DFT results

When a random alloy of MoS1.485Te0.515 (space group R3m) is calculated with HSE06, the Ec(k ≈ (0.33, 0.33, 0)) − E_VBM is 1.50 eV and the Ec(k ≈ (0.34, 0.33, 0.5)) − E_VBM is 1.52 eV.